We ran DFT (PBEsol) on cubic perovskite MgCoH3 and found that its calculated bandgap energy is 0.00 eV.